Computed values

| compound | symmetry | method | remark | net magnetic moment μ [μB per atom] |
|---|---|---|---|---|
| Tl2NiAs2O6 | P-1 | r2SCAN+U+rVV10 | - | 0.00 |
| Ca6PdSi2 | P-62m | r²SCAN | - | 0.03 |
| CsCuPaSe<sub>3</sub> | Cmcm | r2SCAN+rVV10 | - | 0.00 |
| FeTaMoO<sub>6</sub> | P4<sub>2</sub>nm | r2SCAN+U | - | 0.00 |
| ZrNbCr<sub>2</sub>Ge<sub>2</sub> | P4mm | GGA-PBEsol | - | 0.08 |
| MnFeGa<sub>2</sub> | I4/mmm | r2SCAN+rVV10 | - | 0.00 |
| NiSc<sub>2</sub>NpO<sub>8</sub> | C2/m | r2SCAN+U | - | 0.08 |
| Yb<sub>2</sub>O<sub>2</sub>(SO<sub>4</sub>) | C2/c | r²SCAN | - | 0.22 |
| Ta<sub>2</sub>CoRu<sub>5</sub>B<sub>2</sub> | P4/mbm | r²SCAN | - | 0.35 |
| barium hexafluoroiridate(IV) (BaIrF<sub>6</sub>) | R-3 | r²SCAN | - | 0.12 |
| ZrNi6Ga | P4/mmm | r²SCAN | - | 0.06 |
| La<sub>8</sub>Ge<sub>5</sub>Bi | I-4 | r²SCAN | - | 0.00 |
| MnPt5Ge | P4/mmm | r²SCAN | - | 0.63 |
| Gd<sub>3</sub>GaO | Pm-3m | GGA-PBEsol | not the ground state | 4.26 |
| Mn2PdPt3 | Pmc21 | r²SCAN | - | 0.00 |
| Ba<sub>5</sub>Ag<sub>2</sub>P | C2/c | r²SCAN | - | 0.00 |